Simulation summary

Within r²SCAN, trigonal Mg$_{2}$BeAsCl$_{3}$ (space group P$\bar{3}$m1) is found to have a unit cell volume (14 atoms) of 290.8 Å³.